Q: What does PBEsol give for Ta2WMoN4 [Pmm2, orthorhombic]?
A: The volume of the unit cell is 82.41 Å³ and the number of formula units Z is 1.

Q: What does TPSS give for MoSi2C3 [P3m1, trigonal]?
A: The volume of the conventional unit cell (6 atoms) is 67.29 Å³.

Q: What does HSE06+D3 give for AgI [P-3m1]?
A: The volume of the unit cell (4 atoms) is 134.2 Å³.

Q: What does r2SCAN give for Rb6AsBi [P-6m2, hexagonal]?
A: The unit cell volume is 380.8 Å³ and the number of formula units Z is 1.